Calculated properties

According to RPBE, the (10-12) Th5Pb3 surface (space group P6_3/mcm) (remark: on (10−12), next to Th) has a DFT-RPBE NH3 dissociation barrier starting from the gas-phase molecule of 0.08 eV, a DFT-RPBE NH3 dissociation barrier relative to the adsorbed molecule of 0.77 eV, a NH3 dissociation TS energy (RPBE) of 0.082 eV and a final-state energy EFS for NH3 dissociation (adjacent fragments, RPBE) of -2.15 eV.